Simulation summary

PBEsol gives rhombohedral BaIrNiZn (R3m, rhombohedral) a second-order elastic constant C13 of 26.20 GPa, a second-order elastic constant C33 of 111.6 GPa, a second-order elastic constant C44 of 8.52 GPa and a Voigt-Reuss-Hill Poisson ratio ν_VRH of 0.353.